| Compound | Theory | Shortest nearest-neighbor distance across the interface [Å] | Dipole potential step across the interface [eV] |
|---|---|---|---|
| cubic ZnGa2O4(100)/chalcopyrite CuAlTe2(001) stack | r²SCAN+rVV10 | 1.77 | -0.170 |